Simulation summary

Calculations on CsKH$_{2}$O$_{2}$ (#1) with r²SCAN yield a volume of the unit cell of 101.0 Å³, a number of formula units Z of 1 and a volume per atom of 16.83 Å³.
Calculations on KLi2ThP2 (P-3m1) with r²SCAN+rVV10 yield a volume of the unit cell of 322.6 Å³ and a number of atoms in the cell of 12.
With r²SCAN+D4, we obtain for In$_{3}$Al$_{2}$P$_{5}$ (#119) a volume of the unit cell of 466.2 Å³, a number of formula units Z of 2 and a volume per atom of 23.31 Å³.
With SevenNet-0 (machine-learned potential), we obtain for ZrAuGa (#62) (remark: doubtful: it relaxed to a cell whose proportions differ from the given one's by over 8%) a volume of the unit cell of 222.9 Å³ and a number of atoms in the cell of 12.
Calculations on ordered W$_{0.5}$Mo$_{0.5}$O$_{3}$ (#123) with LDA yield a volume of the unit cell of 107.2 Å³ and a number of atoms in the cell of 8.
Calculations on CeLi$_{2}$In (#225) with optPBE-vdW yield a volume of the unit cell of 346.7 Å³ and a number of formula units Z of 4.
With PET-OMat-S (machine-learned potential), we obtain for ordered Si$_{0.875}$Ge$_{0.125}$ (#215) a volume of the unit cell (8 atoms) of 166.1 Å³.
Calculations on Al(OH)2F (P-1) with rev-vdW-DF2 yield a volume of the unit cell of 103.9 Å³ and a number of atoms in the cell of 12.
Calculations on NaCl-type SrO with MS2 yield a volume of the unit cell of 137.8 Å³ and a number of atoms in the cell of 8.
Calculations on ordered Sr$_{0.5}$Ca$_{0.5}$N$_{2}$ (#5) with PBEsol yield a volume of the unit cell (12 atoms) of 163.8 Å³.
Calculations on Cs2AgSbI6 (P4/mmm) with PET-OMat-S (machine-learned potential) yield a volume of the unit cell of 454.4 Å³, a number of atoms in the cell of 10 and a volume per atom of 45.44 Å³.
With PET-OMat-S (machine-learned potential), we obtain for LaYSc$_{2}$Zn$_{2}$In$_{2}$ (#115) a volume of the unit cell of 193.9 Å³ and a number of atoms in the cell of 8.
With r²SCAN+rVV10, we obtain for Ba$_{6}$RhI$_{3}$Br$_{2}$ (#12) a volume of the unit cell of 962.9 Å³, a number of atoms in the cell of 24 and a volume per atom of 40.12 Å³.
With PBE, we obtain for vacancy-ordered double perovskite Rb2HfCl6 (Fm-3m) a volume of the unit cell (36 atoms) of 1129 Å³.
With r²SCAN, we obtain for B2 CaCd a volume of the unit cell (2 atoms) of 55.64 Å³ and a volume per atom of 27.82 Å³.
Calculations on TaNb$_{4}$Ga$_{3}$ (#140) with r²SCAN yield a volume of the unit cell (32 atoms) of 538.2 Å³ and a volume per atom of 16.82 Å³.